DFT results

r2SCAN meta-GGA gives Pd9ZnSb2 (space group P4/mmm) a distance to the convex hull of 25 meV per atom, a cohesive energy (E_coh) of 4.01 eV per atom, a density of states at the Fermi level of 0.27 per eV per atom, a Sommerfeld parameter γ from the bare DOS at EF of 7.7 mJ/(mol K²), a crystal density of 11.2 g/cm³ and a formation energy E_f calculated with spin–orbit coupling (SOC) of -0.381 eV per atom.
r2SCAN meta-GGA gives Ta2VC3 (space group C2/m) a distance to the convex hull of 45 meV per atom, a cohesive energy (E_coh) of 7.85 eV per atom, a density of states at the Fermi level of 0.31 per eV per atom, a Sommerfeld parameter γ from the bare DOS at EF of 4.38 mJ/(mol K²), a crystal density of 11.79 g/cm³ and a formation energy E_f calculated with spin–orbit coupling (SOC) of -0.612 eV per atom.
PET-MAD, harmonic, at constant volume, on a structure that the potential relaxed and DFT didn't gives PtAu2MoO6 (space group P2/c) a MLIP harmonic CV(298 K) of 191 J/(mol K).
r2SCAN meta-GGA gives TaMoB4 (space group Immm) a distance to the convex hull of 120 meV per atom, a cohesive energy (E_coh) of 6.88 eV per atom, a density of states at the Fermi level of 0.33 per eV per atom, a Sommerfeld parameter γ from the bare DOS at EF of 4.68 mJ/(mol K²), a crystal density of 9.93 g/cm³ and a formation energy E_f calculated with spin–orbit coupling (SOC) of -0.483 eV per atom.
r2SCAN meta-GGA gives Ni2Co2Te5 (space group P-1) a distance to the convex hull of 82 meV per atom, a cohesive energy (E_coh) of 3.46 eV per atom, a density of states at the Fermi level of 0.56 per eV per atom, a Sommerfeld parameter γ from the bare DOS at EF of 11.88 mJ/(mol K²), a crystal density of 8.04 g/cm³ and a formation energy E_f calculated with spin–orbit coupling (SOC) of -0.106 eV per atom.
PBEsol+DMFT gives Ta3Rh (space group Pm-3n) a Sommerfeld parameter γ of 4.428 mJ/(mol K²).
r2SCAN meta-GGA predicts that Zr6PtBi2 (space group P-62m) has a distance to the convex hull of 0.0 meV per atom, a cohesive energy (E_coh) of 5.54 eV per atom, a density of states at the Fermi level of 0.63 per eV per atom, a Sommerfeld parameter γ from the bare DOS at EF of 13.41 mJ/(mol K²), a crystal density of 9.40 g/cm³ and a formation energy E_f calculated with spin–orbit coupling (SOC) of -0.588 eV per atom.
PBEsol+DMFT predicts that NbW3 (space group P4/mmm) has a Sommerfeld parameter γ of 3.608 mJ/(mol K²).
PBEsol+DMFT predicts that Mn2ZnC (space group R3m) has a Sommerfeld parameter γ of 38.840 mJ/(mol K²).
r2SCAN+rVV10 gives non-crystalline C-H (19 at.% H, balance C, 2.482 g/cm3) (remark: a learned potential made the glass) a vibrational entropy at 300 K of 0.516 k_B per atom and an energy of zero-point motion of 197 meV per atom.
r2SCAN+rVV10, harmonic, at constant volume gives C21N (space group P-1) a r2SCAN harmonic phonon heat capacity at 298 K of 189 J/(mol K).
PBEsol+DMFT predicts that VSn4 (space group I-42m) (+1% [100] uniaxial strain) has a Sommerfeld parameter γ of 15.155 mJ/(mol K²).
PBEsol+DMFT gives TiCo (space group Pnma) a Sommerfeld parameter γ of 5.052 mJ/(mol K²).
r2SCAN+rVV10 gives C4H6O4 (space group P21/c) an isochoric molar heat capacity at 50 K of 29 J/(mol K), an isochoric molar heat capacity at 100 K of 62 J/(mol K), an isochoric molar heat capacity at 200 K of 98 J/(mol K), an isochoric molar heat capacity at 298 K of 132 J/(mol K), an isochoric molar heat capacity at 600 K of 214 J/(mol K) and an isochoric molar heat capacity at 1000 K of 272 J/(mol K).
PET-MAD, harmonic, on a structure that the potential relaxed and DFT didn't gives Cu5GaO4 (space group P-3m1) an edge ratio ν_high/ν_low of the lowest-lying vibrational band gap predicted by an ML potential (1 for a gapless spectrum) of 1.04, a vibrational zero-point energy calculated with a machine learning force field of 55.6 meV per atom and a vibrational contribution to the entropy at T = 298 K (ML potential) of 270 J/(mol K).
r2SCAN+rVV10 predicts that non-crystalline Zn0.66Al0.34O1.17 (remark: a learned potential made the glass) has a vibrational entropy at 300 K of 2.42 k_B per atom and an energy of zero-point motion of 70.5 meV per atom.
r2SCAN meta-GGA predicts that Ca2Cu2Ag (space group C2/c) has a distance to the convex hull of 42 meV per atom, a cohesive energy (E_coh) of 3.11 eV per atom, a density of states at the Fermi level of 0.39 per eV per atom, a Sommerfeld parameter γ from the bare DOS at EF of 4.60 mJ/(mol K²) and a crystal density of 4.94 g/cm³.
r2SCAN meta-GGA gives AgAu3Zn8 (space group Fmmm) a distance to the convex hull of 52 meV per atom, a cohesive energy (E_coh) of 2.20 eV per atom, a density of states at the Fermi level of 0.31 per eV per atom, a Sommerfeld parameter γ from the bare DOS at EF of 8.8 mJ/(mol K²), a crystal density of 10.19 g/cm³ and a formation energy E_f calculated with spin–orbit coupling (SOC) of -0.131 eV per atom.
r2SCAN meta-GGA predicts that Sr3MgGeN4 (space group Pnna) has a vibrational contribution to the entropy at 50 K of 17.1 J/(mol K), a vibrational contribution to the entropy at 100 K of 60.3 J/(mol K), a vibrational contribution to the entropy at 200 K of 143.1 J/(mol K), a vibrational contribution to the entropy at 298 K of 210.6 J/(mol K), a vibrational contribution to the entropy at 600 K of 350.1 J/(mol K) and a vibrational contribution to the entropy at 1000 K of 460.8 J/(mol K).
PBEsol+DMFT gives Ta3W2Ti (space group P3m1) a Sommerfeld parameter γ of 15.006 mJ/(mol K²).
PET-OMAD-S (machine-learned potential) predicts that CaCdV2O7 (space group C2) has an average linear CTE at 300 K of 3.300 ppm/°C, a heat-capacity-weighted average of the mode Grüneisen parameters at 300 K of 0.358, an isobaric heat capacity at 300 K of 209.6 J/(mol K) and an absolute entropy at 298.15 K of 244.3 J/(mol K).
r2SCAN meta-GGA predicts that Sc6PdBi2 (space group P-62m) has a distance to the convex hull of 23 meV per atom, a cohesive energy (E_coh) of 4.29 eV per atom, a density of states at the Fermi level of 0.70 per eV per atom, a Sommerfeld parameter γ from the bare DOS at EF of 14.85 mJ/(mol K²), a crystal density of 6.23 g/cm³ and a formation energy E_f calculated with spin–orbit coupling (SOC) of -0.617 eV per atom.
r2SCAN meta-GGA predicts that SrCa2Ir (space group Cmcm) has a distance to the convex hull of 26 meV per atom, a cohesive energy (E_coh) of 3.54 eV per atom, a density of states at the Fermi level of 0.55 per eV per atom, a Sommerfeld parameter γ from the bare DOS at EF of 5.20 mJ/(mol K²), a crystal density of 4.80 g/cm³ and a formation energy E_f calculated with spin–orbit coupling (SOC) of -0.242 eV per atom.
r2SCAN meta-GGA gives La3Pd2Zn2Ge4 (space group Immm) a distance to the convex hull of 5 meV per atom, a cohesive energy (E_coh) of 4.35 eV per atom, a density of states at the Fermi level of 0.43 per eV per atom, a Sommerfeld parameter γ from the bare DOS at EF of 11.2 mJ/(mol K²) and a crystal density of 7.40 g/cm³.
r2SCAN meta-GGA predicts that Cs4KLiGa2F12 (space group R-3m) has an isochoric molar heat capacity at 50 K of 150 J/(mol K), an isochoric molar heat capacity at 100 K of 266 J/(mol K), an isochoric molar heat capacity at 200 K of 390 J/(mol K), an isochoric molar heat capacity at 298 K of 440 J/(mol K), an isochoric molar heat capacity at 600 K of 482 J/(mol K) and an isochoric molar heat capacity at 1000 K of 492 J/(mol K).
r2SCAN meta-GGA predicts that Ti2Nb3Sn2 (space group C2/m) has a distance to the convex hull of 65 meV per atom, a cohesive energy (E_coh) of 5.27 eV per atom, a density of states at the Fermi level of 0.77 per eV per atom, a Sommerfeld parameter γ from the bare DOS at EF of 12.67 mJ/(mol K²), a crystal density of 7.79 g/cm³ and a formation energy E_f calculated with spin–orbit coupling (SOC) of -0.246 eV per atom.
r2SCAN meta-GGA predicts that TiWP (space group P-62m) has a distance to the convex hull of 55 meV per atom, a cohesive energy (E_coh) of 6.17 eV per atom, a density of states at the Fermi level of 0.33 per eV per atom, a Sommerfeld parameter γ from the bare DOS at EF of 2.31 mJ/(mol K²), a crystal density of 10.18 g/cm³ and a formation energy E_f calculated with spin–orbit coupling (SOC) of -0.805 eV per atom.
r2SCAN meta-GGA predicts that La2Pt4ZnAl3 (space group P-4m2) has a distance to the convex hull of 15 meV per atom, a cohesive energy (E_coh) of 5.40 eV per atom, a density of states at the Fermi level of 0.74 per eV per atom, a Sommerfeld parameter γ from the bare DOS at EF of 17.5 mJ/(mol K²), a crystal density of 10.26 g/cm³ and a formation energy E_f calculated with spin–orbit coupling (SOC) of -1.100 eV per atom.
r2SCAN meta-GGA gives SrAuP (space group P-6m2) a lowest q = 0 optical phonon frequency ν_opt (minus sign if imaginary) of 97.51 cm^-1, an average linear CTE at 300 K of 14.32 ppm/°C, a basal-plane linear expansion coefficient α⊥ at 300 K of 13.16 ppm/°C, an αc at 300 K of 16.64 ppm/°C, a heat-capacity-weighted average of the mode Grüneisen parameters at 300 K of 1.743 and an isobaric heat capacity at 300 K of 73.32 J/(mol K).
r2SCAN meta-GGA gives YSc2Au4Zn (space group R-3m) a distance to the convex hull of 78 meV per atom, a cohesive energy (E_coh) of 4.16 eV per atom, a density of states at the Fermi level of 0.39 per eV per atom, a Sommerfeld parameter γ from the bare DOS at EF of 7.28 mJ/(mol K²), a crystal density of 10.91 g/cm³ and a formation energy E_f calculated with spin–orbit coupling (SOC) of -0.773 eV per atom.
r2SCAN meta-GGA predicts that BaPdAuGa2 (space group P4/nmm) has a distance to the convex hull of 23 meV per atom, a cohesive energy (E_coh) of 3.73 eV per atom, a density of states at the Fermi level of 0.42 per eV per atom, a Sommerfeld parameter γ from the bare DOS at EF of 4.95 mJ/(mol K²), a crystal density of 8.74 g/cm³ and a formation energy E_f calculated with spin–orbit coupling (SOC) of -0.691 eV per atom.
r2SCAN meta-GGA predicts that Pt3In2 with gallium occupying 1 out of 8 indium sites has a volume change on formation from the elements of -3.82 %, a formation energy relative to the pure elements of -0.589 eV/atom and a formation energy relative to competing phases of -0.0020 eV/atom.